- ZnGa2GeN4 (space group I-42m), +4.5% biaxial strain in the (001) plane, other dimensions held: DFT (PBEsol) total energy per atom referenced to zero strain 52.08 meV atom⁻¹, mean in-plane normal stress in the tension-positive convention 15.03 GPa
- Lu3ScSb4 (space group #221), uniaxially strained by +3% along [111], zero transverse strain: DFT (PBEsol) (remark: doubtful) total energy per atom referenced to zero strain 5.464 meV atom⁻¹
- ordered Sc0.5Al0.5N (space group #115), biaxial ε_∥ = -1%, (001) plane: DFT (PBEsol) total energy per atom referenced to zero strain 1.490 meV atom⁻¹, mean in-plane normal stress in the tension-positive convention -1.903 GPa
- Ba2AgSbO6 (space group #87), uniaxially strained by +2.4% along [001], zero transverse strain: r2SCAN meta-GGA total energy per atom referenced to zero strain 3.051 meV atom⁻¹, uniaxial tensile stress (negative in compression) 2.731 GPa
- Mg2BeZn2Te5 (space group I-4m2), -2.4% uniaxial strain along [110], other dimensions held: DFT (PBEsol) total energy per atom referenced to zero strain 3.719 meV atom⁻¹, uniaxial tensile stress (negative in compression) -1.531 GPa
- Cu2TeBr6 (space group #148), uniaxial strain ε = -1.2% along [1-100]: rVV10 total energy per atom referenced to zero strain 0.402 meV atom⁻¹, uniaxial tensile stress (negative in compression) -0.381 GPa
- TaRh5 (space group Cmmm), +0.5% biaxial strain in the (010) plane: PET-OMat-S (machine-learned potential) total energy per atom referenced to zero strain 0.828 meV atom⁻¹, mean in-plane normal stress in the tension-positive convention 1.756 GPa
- chalcopyrite CdGeAs2, uniaxial strain ε = +1.5% along [110]: AM05 total energy per atom referenced to zero strain 1.269 meV atom⁻¹, uniaxial tensile stress (negative in compression) 1.114 GPa
- MgZr2Rh (space group #99), uniaxial strain ε = +0.5% along [110]: PET-OMAD-S (machine-learned potential) total energy per atom referenced to zero strain 0.288 meV atom⁻¹, uniaxial tensile stress (negative in compression) 0.752 GPa
- SrPdF6 (space group Fm-3m), +2% biaxial strain in the (001) plane: PET-MAD-S 1.6 (machine-learned potential) total energy per atom referenced to zero strain 6.221 meV atom⁻¹, mean in-plane normal stress in the tension-positive convention 2.338 GPa
- InGa2Sc3N6 (space group #38), biaxial ε_∥ = -2%, (001) plane: PET-MAD-S 1.6 (machine-learned potential) total energy per atom referenced to zero strain 8.015 meV atom⁻¹, mean in-plane normal stress in the tension-positive convention -5.100 GPa
- ordered Mg0.75Zn0.25O (space group #221), uniaxially strained by -4.5% along [111], zero transverse strain: rigid-ion Morse (force field) total energy per atom referenced to zero strain 19.76 meV atom⁻¹, uniaxial tensile stress (negative in compression) -15.27 GPa